{"formula": "LiAsO3", "sg": "C2/c, no. 15", "xc": "DFT-r2SCAN", "isochoric specific heat at 298 K [J/(g K)]": 0.686}